Calculations on high-pressure orthorhombic iron tetraphosphide with DFT (r2SCAN) yield a G of 131 GPa and a Young's modulus (Y) of 303 GPa.

With HSE06 with spin–orbit coupling, we obtain for electrons as charge carriers in Ga4SnO7 (Pmn21, no. 31) a thermopower at 600 K for a doping level of 1e+18 cm⁻³ of -548 μV K⁻¹, a thermopower at 600 K for a doping level of 1e+19 cm⁻³ of -352 μV K⁻¹, a thermopower at 600 K for a doping level of 1e+20 cm⁻³ of -167 μV K⁻¹ and a thermopower at 600 K for a doping level of 1e+21 cm⁻³ of -52 μV K⁻¹.